Calculated properties

Formula, Symmetry, Functional, Result
LiPbYF6, #163, r2SCAN, conventional cell volume (18 atoms) 278.5 Å³; volume per atom 15.47 Å³
Ru2PtNi, #99, PBE, conventional cell volume 54.28 Å³; number of atoms in the cell 4
SrRu2Al2B, #123, r2SCAN, conventional cell volume (6 atoms) 102.2 Å³; volume per atom 17.04 Å³
LaPtSi, #43, r2SCAN, conventional cell volume 533.6 Å³; number of atoms in the cell 24
GaAl4As5, #4, r2SCAN+rVV10, conventional cell volume (20 atoms) 453.8 Å³
NiCuSn4, P4/mmm, AM05, conventional cell volume (6 atoms) 124.6 Å³; volume per atom 20.77 Å³
InAl3As4, #7, PET-OMat-S+D3(BJ) (machine-learned potential), conventional cell volume (16 atoms) 384.9 Å³; volume per atom 24.05 Å³
LiLu(CN2)2, #12, HSE06, conventional cell volume 199.4 Å³; number of atoms in the cell 16
cesium aluminum tungstate, #164, r2SCAN, conventional cell volume (Z = 1) 219.7 Å³
Pb2GeSiO8, #47, PBEsol, conventional cell volume 137.9 Å³; number of formula units Z 1; volume per atom 11.49 Å³
CoInSn4, #123, rMS-RPBEl, conventional cell volume 147.8 Å³; number of atoms in the cell 6
CuMo2O6, #2, r2SCAN, conventional cell volume 254.3 Å³; number of formula units Z 2
Cs2NaTa3O9, #164, r2SCAN, conventional cell volume (Z = 1) 200.3 Å³
Pd8Zn2As, #71, PET-OMat-S (machine-learned potential), conventional cell volume (Z = 2) 342.2 Å³; volume per atom 15.55 Å³
ZnPt5P, #123, HSE06, conventional cell volume (7 atoms) 104.3 Å³; volume per atom 14.91 Å³
BaInGaO4, #74, PBEsol, conventional cell volume 407.8 Å³; number of atoms in the cell 28
Y3AlN4, #8, PBEsol, conventional cell volume 246.5 Å³; number of atoms in the cell 16; volume per atom 15.41 Å³
InCoVF6, P42nm, PBE+U, conventional cell volume 256.1 Å³; number of atoms in the cell 18
LaAuGaAl2, Imm2, r2SCAN, conventional cell volume 207.1 Å³; number of formula units Z 2
CaHfMn4Si4, #12, PBEsol, conventional cell volume 290.6 Å³; number of atoms in the cell 20
cubic sodium antimonide, #225, r2SCAN, conventional cell volume (16 atoms) 415.5 Å³; volume per atom 25.97 Å³
Al3In2NAs3Sb, Cm, PET-OMAD-S (machine-learned potential), conventional cell volume (Z = 2) 449.1 Å³; volume per atom 22.46 Å³
Mg4RhNi, P4/mmm, r2SCAN-L, conventional cell volume 99.23 Å³; number of formula units Z 1
PbIn, #166, PBEsol, conventional cell volume (hexagonal axes) 166.8 Å³; number of formula units Z 3